DFT results

In5Sn4Bi in P4/mmm was studied in DFT (r2SCAN), where its bandwidth of hyperbolic dispersion equals 0.00 eV and its mean imaginary part of the interband dielectric function from 800 to 2500 nm equals 50.

Within DFT (r2SCAN), Y6AsP3S2 in C2/m is found to have a bandwidth of hyperbolic dispersion of 0.00 eV and a mean imaginary part of the interband dielectric function from 800 to 2500 nm of 0.91.

SnTl2La in P4/mmm was studied in DFT (r2SCAN), where its bandwidth of hyperbolic dispersion equals 0.00 eV and its mean imaginary part of the interband dielectric function from 800 to 2500 nm equals 46.

Within DFT (r2SCAN), GaNi4Y in Cmmm is found to have a bandwidth of hyperbolic dispersion of 0.00 eV and a mean imaginary part of the interband dielectric function from 800 to 2500 nm of 48.

Within DFT (r2SCAN), RhRuCoV in Pmmm is found to have a bandwidth of hyperbolic dispersion of 0.00 eV and a mean imaginary part of the interband dielectric function from 800 to 2500 nm of 72.

Within DFT (r2SCAN), GaMgCa in Pmmn is found to have a bandwidth of hyperbolic dispersion of 0.45 eV and a mean imaginary part of the interband dielectric function from 800 to 2500 nm of 25.

Ru5WHf2B2 in P4/mbm was studied in DFT (r2SCAN), where its bandwidth of hyperbolic dispersion equals 0.00 eV and its mean imaginary part of the interband dielectric function from 800 to 2500 nm equals 13.

Within DFT (r2SCAN), V2CSb in R-3m is found to have a bandwidth of hyperbolic dispersion of 0.00 eV and a mean imaginary part of the interband dielectric function from 800 to 2500 nm of 49.

Within DFT (r2SCAN), ZnNi6Ta in P4/mmm is found to have a bandwidth of hyperbolic dispersion of 0.00 eV and a mean imaginary part of the interband dielectric function from 800 to 2500 nm of 46.

Within DFT (r2SCAN), AlNi12Sb3 in P4/mmm is found to have a bandwidth of hyperbolic dispersion of 0.00 eV and a mean imaginary part of the interband dielectric function from 800 to 2500 nm of 48.

Within DFT (r2SCAN), Al2Au5La in Immm is found to have a bandwidth of hyperbolic dispersion of 0.00 eV and a mean imaginary part of the interband dielectric function from 800 to 2500 nm of 49.

Mo2VTa in Pmma was studied in DFT (r2SCAN), where its bandwidth of hyperbolic dispersion equals 0.00 eV and its mean imaginary part of the interband dielectric function from 800 to 2500 nm equals 38.

In2Zn4Ba3 in C2/m was studied in DFT (r2SCAN), where its bandwidth of hyperbolic dispersion equals 0.00 eV and its mean imaginary part of the interband dielectric function from 800 to 2500 nm equals 36.

Al2Au5Y in Immm was studied in DFT (r2SCAN), where its bandwidth of hyperbolic dispersion equals 0.00 eV and its mean imaginary part of the interband dielectric function from 800 to 2500 nm equals 50.

ZnIn in P63/mmc was studied in DFT (r2SCAN), where its bandwidth of hyperbolic dispersion equals 0.00 eV and its mean imaginary part of the interband dielectric function from 800 to 2500 nm equals 60.

Within DFT (r2SCAN), Ga2InSc6 in Immm is found to have a bandwidth of hyperbolic dispersion of 0.00 eV and a mean imaginary part of the interband dielectric function from 800 to 2500 nm of 37.

GaMg3Ba in P21/m was studied in DFT (r2SCAN), where its bandwidth of hyperbolic dispersion equals 0.00 eV and its mean imaginary part of the interband dielectric function from 800 to 2500 nm equals 34.

Within DFT (r2SCAN), Ga2AgCuY2 in P3m1 is found to have a bandwidth of hyperbolic dispersion of 0.00 eV and a mean imaginary part of the interband dielectric function from 800 to 2500 nm of 38.

Within DFT (r2SCAN), AuZrSb2 in Amm2 is found to have a bandwidth of hyperbolic dispersion of 0.00 eV and a mean imaginary part of the interband dielectric function from 800 to 2500 nm of 29.